Calculated properties

formula & symmetry & method & remark & result \\
\hline
MnPd$_7$ & Fm$\bar{3}$m, No. 225 & DFT (PBEsol) & not the ground state & volume of the conventional unit cell 463.7 Å³; number of formula units Z 4; volume per atom 14.49 Å³ \\
La$_2$CdGeO$_6$ & R$\bar{3}$, No. 148 & r2SCAN meta-GGA & - & volume of the conventional unit cell (hexagonal axes) 390.9 Å³; number of formula units Z 3 \\
Ba$_3$Sr$_{12}$Ca & P4/mmm, No. 123 & r2SCAN meta-GGA & - & volume of the conventional unit cell 933.1 Å³; number of atoms in the cell 16 \\
MnPd3O8 & R-3m & r2SCAN meta-GGA & - & volume of the conventional unit cell (hexagonal axes) 448.9 Å³; number of atoms in the cell 36 \\
Hf$_6$Nb$_2$CrIn$_3$ & Cmmm, No. 65 & MACE-MPA-0 (machine-learned potential) & - & volume of the conventional unit cell (Z = 2) 489.3 Å³ \\
ZrMnCoSn & F-43m & HSE06 hybrid DFT & - & volume of the conventional unit cell 239.9 Å³; number of atoms in the cell 16; volume per atom 15.00 Å³ \\
Ni$_2$SeS & P$\bar{6}$m2, No. 187 & r²SCAN+rVV10 & - & volume of the conventional unit cell 238.1 Å³; number of formula units Z 4; volume per atom 14.88 Å³ \\
MgPb$_2$SSe$_2$ & Imm2, No. 44 & HSE06 hybrid DFT & - & volume of the conventional unit cell (Z = 2) 306.2 Å³ \\
Ta$_2$Mo$_4$Co$_7$ & R3m, No. 160 & MACE-MPA-0 (machine-learned potential) & - & volume of the conventional unit cell (hexagonal axes) 505.3 Å³; number of formula units Z 3 \\
CdSnO$_2$ & P4mm, No. 99 & PBE+D3(BJ) & - & volume of the conventional unit cell 67.38 Å³; number of atoms in the cell 4 \\
fluorite CdF$_2$ & - & MS2 & - & volume of the conventional unit cell (Z = 4) 158.2 Å³; volume per atom 13.18 Å³ \\
ZrTiB$_4$ & P6/mmm, No. 191 & r²SCAN+D3(BJ) & - & volume of the conventional unit cell 55.61 Å³; number of formula units Z 1 \\
ZrN$_2$O$_5$ & P$\bar{1}$, No. 2 & HSE06+D3 & - & volume of the conventional unit cell (Z = 8) 830.1 Å³ \\
CdCr(BF4)2 & P-1 & r²SCAN+rVV10 & - & volume of the conventional unit cell 171.5 Å³; number of atoms in the cell 12 \\
MgZnO2 & R3m & DFT (PBE) & - & volume of the conventional unit cell (hexagonal axes) 147.3 Å³; number of formula units Z 3; volume per atom 12.28 Å³ \\
NbOBr$_2$ & C2, No. 5 & r²SCAN+rVV10 & - & volume of the conventional unit cell 365.3 Å³; number of formula units Z 4 \\